DFT results

Crystal; Symmetry; Theory; Result
rhombohedral Ba7In10; R-3m; DFT-r2SCAN; "ΔE_hull 38 meV per atom; cohesive energy 2.83 eV/atom; total density of states (TDOS) at E_F 0.42 per eV per atom; unrenormalized Sommerfeld coefficient γ_0 17.0 mJ/(mol K²); density ρ 5.81 g/cm3"
HfPd7; Fm-3m; DFT-r2SCAN; "ΔE_hull 60 meV per atom; cohesive energy 4.82 eV/atom; total density of states (TDOS) at E_F 0.72 per eV per atom; unrenormalized Sommerfeld coefficient γ_0 13.68 mJ/(mol K²); density ρ 12.46 g/cm3; SOC-corrected formation energy -0.439 eV/atom"